DFT results

| compound | symmetry | theory | result |
|---|---|---|---|
| Ga₃AlP₃N | Pmm2 | r2SCAN+SOC | unit cell volume 139.9 Å³; number of atoms in the cell 8 |
| Sn6Si3Ge | R3m | GFN1-xTB (tight binding) | unit cell volume (hexagonal axes, 30 atoms) 866.4 Å³ |
| SrLa₂O₄ | Pnma | DFT (r2SCAN) | unit cell volume (Z = 4) 466.5 Å³; volume per atom 16.66 Å³ |
| NpAsTe | P4/nmm | DFT (r2SCAN) | volume of the conventional unit cell 154.8 Å³; number of formula units Z 2 |
| KBiTe2 | R-3m | DFT (PBE) | conventional cell volume (hexagonal axes, 12 atoms) 456.5 Å³; volume per atom 38.04 Å³ |
| hcp Mg | P63/mmc | EAM (force field) | cell volume 45.56 Å³; number of atoms in the cell 2 |
| MgCdTe₂ | R3m | DFT (r2SCAN) | volume of the unit cell (hexagonal axes) 413.6 Å³; number of formula units Z 3 |
| Mn₄FeGa | Cmmm | DFT (r2SCAN) | conventional cell volume 163.3 Å³; number of formula units Z 2 |
| Zn₂HfO₄ | C2/m | DFT (PBEsol) | unit-cell volume 178.4 Å³; number of atoms in the cell 14 |
| Sc₃HfZn₄ | P4/mmm | DFT (PBEsol) | cell volume 142.2 Å³; number of atoms in the cell 8 |
| lanthanum monoxide | Fddd | DFT (LDA) | cell volume V (32 atoms) 770.7 Å³ |
| Cd4P2I3 | Pbca | r2SCAN+D4 | unit cell volume (Z = 8) 2088 Å³ |
| CaCd₂Se₂S | Cmc2₁ | r2SCAN+rVV10 | unit cell volume 700.6 Å³; number of atoms in the cell 24; volume per atom 29.19 Å³ |
| AlB2-type vanadium diboride | P6/mmm | r2SCAN+D3(BJ)-ATM | volume of the conventional unit cell 23.08 Å³; number of formula units Z 1; volume per atom 7.693 Å³ |
| Mg₃ZrSc₂Pd₆ | Immm | DFT (PBEsol) | unit cell volume 400.5 Å³; number of formula units Z 2 |
| In₄NP₂As | Pmm2 | DFT (LDA) | unit cell volume 182.9 Å³; number of formula units Z 1 |
| Mg3BN3 | P4/mmm | DFT (r2SCAN) | cell volume 74.63 Å³; number of atoms in the cell 7 |
| ordered Ge₀.₂Si₀.₈C | I4̄m2 | DFT (PBEsol) | volume of the conventional unit cell (20 atoms) 212.9 Å³ |
| Na₃CeI₆ | C2 | r2SCAN+U | cell volume V 813.4 Å³; number of formula units Z 2 |
| aluminium | I4/mmm | CHGNet 0.3.0 (machine-learned potential) | unit cell volume (4 atoms) 74.24 Å³ |
| TiWO₅ | Pmn2₁ | DFT (PBE) | unit cell volume 189.5 Å³; number of formula units Z 2 |
| C₈H₂₀F₆N₄O₆PRh₂ | P1̄ | r2SCAN+rVV10 | volume of the conventional unit cell (47 atoms) 442.7 Å³ |
| Rb4HFBr2 | P2/m | hybrid DFT (HSE06) | cell volume V (8 atoms) 264.6 Å³; volume per atom 33.08 Å³ |
| Cs₂PdHgBr₆ | I4/mmm | PET-OMat-S (machine-learned potential) | volume of the unit cell (20 atoms) 735.6 Å³ |